Computed values

Ba5Ga6O14 (space group Cmc21) by r2SCAN+rVV10 => volume of the conventional unit cell (100 atoms) 1598 Å³
MoPt (space group Pmma, orthorhombic) by DFT-HSE06 => volume of the conventional unit cell 59.64 Å³, number of formula units Z 2, volume per atom 14.91 Å³
HfZr3Cu2 (space group P4mm, tetragonal) by DFT-r2SCAN => volume of the conventional unit cell 114.7 Å³, number of atoms in the cell 6, volume per atom 19.12 Å³
LuReC2 (space group P6_3/mmc, hexagonal) by DFT-r2SCAN => volume of the conventional unit cell (Z = 2) 91.84 Å³, volume per atom 11.48 Å³